| Formula | Space group | Functional | Calculated E$_g$ [eV] |
|---|---|---|---|
| In$_3$GaSe$_4$I$_4$ | P1, no. 1 | HSE06+D3(BJ) | 2.07 |
| Na$_5$NpSe$_6$ | C2/m, no. 12 | HSE06 | 0.00 |
| SrZnMnSe$_3$ | Cmcm, no. 63 | r2SCAN | 1.84 |
| ZnNiF$_6$ | R-3, no. 148 | HSEsol | 3.91 |